When Pb2Cl5F (space group I4mm) is calculated with PET-MAD-S 1.6 (machine-learned potential), the volume of the unit cell is 568.0 Å³ and the number of atoms in the cell is 16.
When Rb3YPu2Se6 (space group C2/m) is calculated with r2SCAN+rVV10, the volume of the unit cell (Z = 2) is 749.5 Å³.
We ran PBEsol on Sc6In2O (space group Fm-3m) and found that its volume of the unit cell (Z = 4) is 701.0 Å³.
When Cd2InN (space group Cmcm) is calculated with PBE, the volume of the unit cell (Z = 4) is 332.9 Å³.
We ran CHGNet 0.3.0 (machine-learned potential) on TiAl (space group I41/amd) and found that its volume of the unit cell (Z = 4) is 132.0 Å³.
We ran r2SCAN+D4 on Al2CF2 (space group P-3m1) and found that its volume of the unit cell (5 atoms) is 65.00 Å³.
We ran LDA on Fe3Pd (space group R-3m) and found that its volume of the unit cell (hexagonal axes, 12 atoms) is 143.5 Å³.
When ordered Ba0.25Sr0.75AuSb (space group C2/m) is calculated with r²SCAN, the volume of the unit cell (24 atoms) is 696.7 Å³.
We ran PBE on InAl3O6 (space group Cm) and found that its volume of the unit cell is 207.3 Å³ and its number of formula units Z is 2.
We ran r²SCAN on SrCaRh2In8 (space group Pmm2) and found that its volume of the unit cell is 283.5 Å³, its number of formula units Z is 1 and its volume per atom is 23.62 Å³.
When SrTl2P2 (space group P6_3/mmc) is calculated with PET-OMAD-S (machine-learned potential), the volume of the unit cell (10 atoms) is 271.7 Å³.
When Sr2MgAg (space group P4mm) is calculated with HSE06, the volume of the unit cell (4 atoms) is 137.3 Å³ and the volume per atom is 34.33 Å³.
We ran HSE06 on silver thioarsenate (Ag3AsS4) (space group Pmn2_1) and found that its volume of the unit cell is 368.0 Å³, its number of atoms in the cell is 16 and its volume per atom is 23.00 Å³.
We ran MEAM (force field) on CoAl6 (space group P-1) and found that its volume of the unit cell is 106.3 Å³, its number of formula units Z is 1 and its volume per atom is 15.18 Å³.
When Ti2W2Ru6CoNi5 (space group I-42m) is calculated with r²SCAN, the volume of the unit cell is 410.4 Å³, the number of atoms in the cell is 32 and the volume per atom is 12.82 Å³.
We ran HISS on TiNb2AlC2 (space group P63/mmc) and found that its volume of the unit cell is 153.1 Å³, its number of formula units Z is 2 and its volume per atom is 12.76 Å³.
We ran PET-OMat-S (machine-learned potential) on Co3Ga4 (space group R-3m) and found that its volume of the unit cell (hexagonal axes) is 278.0 Å³ and its number of atoms in the cell is 21.
When Be4IrAl (space group F-43m) is calculated with r²SCAN, the volume of the unit cell (Z = 4) is 226.3 Å³.
When ScNiAs (space group F-43m) is calculated with PBEsol, the volume of the unit cell (12 atoms) is 190.6 Å³.
We ran LDA on FeCoSi4 (space group I422) and found that its volume of the unit cell is 140.3 Å³, its number of formula units Z is 2 and its volume per atom is 11.69 Å³.
We ran r2SCAN+rVV10 on BaCaTe4 (space group I422) and found that its volume of the unit cell is 421.7 Å³ and its number of formula units Z is 2.
We ran PET-OMAD-S+D3(BJ) (machine-learned potential) on C7H10NO5P (space group P-1) and found that its volume of the unit cell is 421.2 Å³, its number of atoms in the cell is 48 and its volume per atom is 8.776 Å³.
When Sc2CoAl4Ge2 (space group I4/mmm) is calculated with r²SCAN, the volume of the unit cell (18 atoms) is 302.3 Å³ and the volume per atom is 16.80 Å³.
When InCuSb (space group F-43m) is calculated with PBEsol, the volume of the unit cell (12 atoms) is 260.3 Å³ and the volume per atom is 21.69 Å³.
We ran PBE on PbSi2N4 (space group Cc) and found that its volume of the unit cell (28 atoms) is 339.2 Å³.
When ordered CdS0.5Se0.5 (space group R-3m) is calculated with PET-MAD-S 1.6 (machine-learned potential), the volume of the unit cell (hexagonal axes, 12 atoms) is 258.3 Å³.
We ran PBEsol on Fe4Se5 (space group Cmcm) (remark: not the ground state) and found that its volume of the unit cell (Z = 4) is 557.0 Å³ and its volume per atom is 15.47 Å³.
We ran r²SCAN on TaGaAl2 (space group I-4m2) and found that its volume of the unit cell is 124.0 Å³ and its number of formula units Z is 2.
When orthorhombic tin selenide (space group Pnma) is calculated with r2SCAN0, the volume of the unit cell (8 atoms) is 226.5 Å³.
We ran optB88-vdW on Y2GaN3 (space group Immm) and found that its volume of the unit cell is 160.8 Å³ and its number of formula units Z is 2.
When body-centered cubic nickel is calculated with EAM (force field), the volume of the unit cell is 21.63 Å³ and the number of atoms in the cell is 2.
When VTeClBr (space group Imm2) is calculated with PBE+D3(BJ), the volume of the unit cell (8 atoms) is 198.4 Å³.